Simulation summary

Within DFT-r2SCAN, Ta2Ni9Bi (space group I4/mmm) is found to have a unit cell volume of 301.9 Å³ and a number of atoms in the cell of 24. NiSn4 (space group I4/mmm) was studied in DFT-r2SCAN, where its unit cell volume equals 236.7 Å³ and its number of formula units Z equals 2. Pb2HgSTe2 (space group P-3m1) was studied in PET-OMat-S (machine-learned potential), where its unit cell volume (6 atoms) equals 182.5 Å³. Within PBE0, 1T-TiS2 (space group P-3m1) is found to have a unit cell volume of 66.00 Å³ and a number of atoms in the cell of 3. Within SOGGA, La2CoGa10 (space group I4/mmm) is found to have a cell volume (Z = 2) of 473.0 Å³ and a volume per atom of 18.19 Å³. Ag2Fe3Cl13 (space group P1) was studied in r2SCAN+rVV10, where its unit cell volume (18 atoms) equals 474.8 Å³ and its volume per atom equals 26.38 Å³. Within rev-vdW-DF2, WMoSe2Te2 (space group C2/m) is found to have a cell volume V (24 atoms) of 550.1 Å³ and a volume per atom of 22.92 Å³. Within DFT-r2SCAN, HfV2N3 (space group P21/m) is found to have a unit-cell volume of 117.9 Å³ and a number of atoms in the cell of 12. CoAu2Cu (space group C2/m) was studied in EAM (force field), where its volume of the conventional unit cell equals 115.1 Å³ and its number of atoms in the cell equals 8. ScAlCTe (space group R3m) was studied in MACE-MPA-0 (machine-learned potential), where its cell volume (hexagonal axes, 12 atoms) equals 256.1 Å³ and its volume per atom equals 21.34 Å³. Mo3W2Al (space group P4/mmm) was studied in HISS, where its conventional cell volume equals 91.78 Å³ and its number of atoms in the cell equals 6. Within DFT-r2SCAN, LiYMg2S4 (space group P2/m) is found to have a cell volume V (Z = 1) of 151.4 Å³. Within DFT-PBEsol, HfNb2Si2 (space group P4/mbm) is found to have a unit cell volume (Z = 2) of 161.2 Å³. Within DFT-PBEsol, α-Ti (space group P63/mmc) is found to have a unit-cell volume (2 atoms) of 33.37 Å³. RaRhCuH6 (space group R3m) was studied in DFT-r2SCAN, where its unit cell volume (hexagonal axes) equals 317.2 Å³ and its number of formula units Z equals 3. Ti2Cu (space group P21/m) was studied in PET-MAD-S 1.6 (machine-learned potential) (remark: doubtful), where its unit-cell volume (Z = 2) equals 90.46 Å³ and its volume per atom equals 15.08 Å³.